Computed values

At the r²SCAN level, Ni7Sc3B2 in R-3m, rhombohedral shows an intensity reflection coefficient at 450 nm of 50 %, an intensity reflection coefficient at 550 nm of 60 %, an intensity reflection coefficient at 633 nm of 60 % and an intensity reflection coefficient at 650 nm of 59 %.
At the r²SCAN level, Sc2YS in R3m, rhombohedral shows an intensity reflection coefficient at 450 nm of 47 %, an intensity reflection coefficient at 550 nm of 51 %, an intensity reflection coefficient at 633 nm of 54 % and an intensity reflection coefficient at 650 nm of 55 %.
At the r²SCAN level, Al9Ru2Y3 in Immm, orthorhombic shows an intensity reflection coefficient at 450 nm of 50 %, an intensity reflection coefficient at 550 nm of 55 %, an intensity reflection coefficient at 633 nm of 53 % and an intensity reflection coefficient at 650 nm of 54 %.
According to r²SCAN, Al2Zn2Au4Sr3 in P-3m1, trigonal has an intensity reflection coefficient at 450 nm of 61 %, an intensity reflection coefficient at 550 nm of 55 %, an intensity reflection coefficient at 633 nm of 60 % and an intensity reflection coefficient at 650 nm of 60 %.
At the r²SCAN level, GaAuBa3 in Fmmm, orthorhombic shows an intensity reflection coefficient at 450 nm of 45 %, an intensity reflection coefficient at 550 nm of 49 %, an intensity reflection coefficient at 633 nm of 48 % and an intensity reflection coefficient at 650 nm of 48 %.
According to r²SCAN, Pd3SrGe2 in Imma, orthorhombic has an intensity reflection coefficient at 450 nm of 43 %, an intensity reflection coefficient at 550 nm of 51 %, an intensity reflection coefficient at 633 nm of 46 % and an intensity reflection coefficient at 650 nm of 45 %.
According to r²SCAN, InAu3Cu in Pmmn, orthorhombic has an intensity reflection coefficient at 450 nm of 58 %, an intensity reflection coefficient at 550 nm of 60 %, an intensity reflection coefficient at 633 nm of 75 % and an intensity reflection coefficient at 650 nm of 77 %.
According to r²SCAN, In2Rh2Ba in Fddd, orthorhombic has an intensity reflection coefficient at 450 nm of 48 %, an intensity reflection coefficient at 550 nm of 52 %, an intensity reflection coefficient at 633 nm of 54 % and an intensity reflection coefficient at 650 nm of 55 %.
At the r²SCAN level, La3Al2O7 in I4/mmm shows an intensity reflection coefficient at 450 nm of 14 %, an intensity reflection coefficient at 550 nm of 10 %, an intensity reflection coefficient at 633 nm of 12 % and an intensity reflection coefficient at 650 nm of 13 %.
At the r²SCAN level, In2Pd3Ti in P4/mmm, tetragonal shows an intensity reflection coefficient at 450 nm of 45 %, an intensity reflection coefficient at 550 nm of 53 %, an intensity reflection coefficient at 633 nm of 60 % and an intensity reflection coefficient at 650 nm of 61 %.
According to r²SCAN, ZnIr3Ti2 in P4/mmm, tetragonal has an intensity reflection coefficient at 450 nm of 51 %, an intensity reflection coefficient at 550 nm of 51 %, an intensity reflection coefficient at 633 nm of 52 % and an intensity reflection coefficient at 650 nm of 53 %.
At the r²SCAN level, Pd2AgSe3 in P-3m1, trigonal shows an intensity reflection coefficient at 450 nm of 52 %, an intensity reflection coefficient at 550 nm of 54 %, an intensity reflection coefficient at 633 nm of 56 % and an intensity reflection coefficient at 650 nm of 56 %.
At the r²SCAN level, Ga2RuMg in Cmcm, orthorhombic shows an intensity reflection coefficient at 450 nm of 43 %, an intensity reflection coefficient at 550 nm of 51 %, an intensity reflection coefficient at 633 nm of 58 % and an intensity reflection coefficient at 650 nm of 58 %.
According to r²SCAN, GaRu2As in P4/mmm, tetragonal has an intensity reflection coefficient at 450 nm of 56 %, an intensity reflection coefficient at 550 nm of 52 %, an intensity reflection coefficient at 633 nm of 45 % and an intensity reflection coefficient at 650 nm of 44 %.
At the r²SCAN level, ZnCuBaP2 in C2/m, monoclinic shows an intensity reflection coefficient at 450 nm of 33 %, an intensity reflection coefficient at 550 nm of 30 %, an intensity reflection coefficient at 633 nm of 30 % and an intensity reflection coefficient at 650 nm of 30 %.
At the r2SCAN+rVV10 level, Pt2PTe2 in P63/mmc, hexagonal shows an intensity reflection coefficient at 450 nm of 56 %, an intensity reflection coefficient at 550 nm of 58 %, an intensity reflection coefficient at 633 nm of 59 % and an intensity reflection coefficient at 650 nm of 59 %.
According to r²SCAN, Pd4YLa in F-43m, cubic has an intensity reflection coefficient at 450 nm of 53 %, an intensity reflection coefficient at 550 nm of 53 %, an intensity reflection coefficient at 633 nm of 58 % and an intensity reflection coefficient at 650 nm of 61 %.
At the r²SCAN level, Ag5PSe6 in C2/m, monoclinic shows an intensity reflection coefficient at 450 nm of 33 %, an intensity reflection coefficient at 550 nm of 29 %, an intensity reflection coefficient at 633 nm of 36 % and an intensity reflection coefficient at 650 nm of 40 %.
At the r²SCAN level, Zr6TaZn5 in Immm shows an intensity reflection coefficient at 450 nm of 54 %, an intensity reflection coefficient at 550 nm of 54 %, an intensity reflection coefficient at 633 nm of 53 % and an intensity reflection coefficient at 650 nm of 53 %.
According to r²SCAN, Y4SiS3 in Pm-3m, cubic has an intensity reflection coefficient at 450 nm of 27 %, an intensity reflection coefficient at 550 nm of 28 %, an intensity reflection coefficient at 633 nm of 32 % and an intensity reflection coefficient at 650 nm of 33 %.
According to r²SCAN, Ni2Fe in I41/amd, tetragonal has an intensity reflection coefficient at 450 nm of 64 %, an intensity reflection coefficient at 550 nm of 65 %, an intensity reflection coefficient at 633 nm of 64 % and an intensity reflection coefficient at 650 nm of 64 %.
According to r2SCAN+rVV10, La4PTe3 in Cmmm, orthorhombic has an intensity reflection coefficient at 450 nm of 23 %, an intensity reflection coefficient at 550 nm of 20 %, an intensity reflection coefficient at 633 nm of 13 % and an intensity reflection coefficient at 650 nm of 12 %.
At the r²SCAN level, CaAlSn2 in I4/mmm shows an intensity reflection coefficient at 450 nm of 58 %, an intensity reflection coefficient at 550 nm of 52 %, an intensity reflection coefficient at 633 nm of 51 % and an intensity reflection coefficient at 650 nm of 51 %.
At the r²SCAN level, Ga2AuSc in P4/mmm, tetragonal shows an intensity reflection coefficient at 450 nm of 64 %, an intensity reflection coefficient at 550 nm of 59 %, an intensity reflection coefficient at 633 nm of 57 % and an intensity reflection coefficient at 650 nm of 57 %.
According to r²SCAN, Ag3Cu4 in C2/m, monoclinic has an intensity reflection coefficient at 450 nm of 60 %, an intensity reflection coefficient at 550 nm of 70 %, an intensity reflection coefficient at 633 nm of 82 % and an intensity reflection coefficient at 650 nm of 84 %.
According to r²SCAN, Zn4Ba4N in I4/mmm, tetragonal has an intensity reflection coefficient at 450 nm of 34 %, an intensity reflection coefficient at 550 nm of 34 %, an intensity reflection coefficient at 633 nm of 36 % and an intensity reflection coefficient at 650 nm of 39 %.
According to r²SCAN, ZnCeGe in P63/mmc, hexagonal has an intensity reflection coefficient at 450 nm of 47 %, an intensity reflection coefficient at 550 nm of 47 %, an intensity reflection coefficient at 633 nm of 51 % and an intensity reflection coefficient at 650 nm of 51 %.
At the r²SCAN level, Ag2Ca3Sr2 in C2/m, monoclinic shows an intensity reflection coefficient at 450 nm of 63 %, an intensity reflection coefficient at 550 nm of 75 %, an intensity reflection coefficient at 633 nm of 75 % and an intensity reflection coefficient at 650 nm of 75 %.
At the r²SCAN level, Al5Ag2Ba in Immm, orthorhombic shows an intensity reflection coefficient at 450 nm of 63 %, an intensity reflection coefficient at 550 nm of 65 %, an intensity reflection coefficient at 633 nm of 62 % and an intensity reflection coefficient at 650 nm of 60 %.
At the r²SCAN level, Co3Si in P63/mmc, hexagonal shows an intensity reflection coefficient at 450 nm of 58 %, an intensity reflection coefficient at 550 nm of 63 %, an intensity reflection coefficient at 633 nm of 61 % and an intensity reflection coefficient at 650 nm of 61 %.
According to r²SCAN, Ni3Fe in Pmmn, orthorhombic has an intensity reflection coefficient at 450 nm of 68 %, an intensity reflection coefficient at 550 nm of 71 %, an intensity reflection coefficient at 633 nm of 66 % and an intensity reflection coefficient at 650 nm of 65 %.
According to r2SCAN+rVV10, ZrPdBaSe3 in P21/m, monoclinic has an intensity reflection coefficient at 450 nm of 32 %, an intensity reflection coefficient at 550 nm of 34 %, an intensity reflection coefficient at 633 nm of 34 % and an intensity reflection coefficient at 650 nm of 34 %.